Simulation summary

1. BaCu<sub>2</sub>Te<sub>2</sub> (P-3m1): HSE06 hybrid DFT volume 27.6 Å³ per atom
2. LiCrP2Se6 (C2): HSE06 hybrid DFT theoretical least direct gap 2.26 eV